DFT results

Within DFT-r2SCAN, the ordered Na₀.₅Li₀.₅LuN₄O₁₂ (110) surface (space group P1) (remark: perhaps lowered by a distortion) is found to have an E_surf of 0.42 J m⁻².

Within DFT-PBEsol, the W₂Fe₃P (10-10) surface (space group P6₃/mmc) (t_film = 4.1 Å) is found to have an E_surf of 3.54 J m⁻².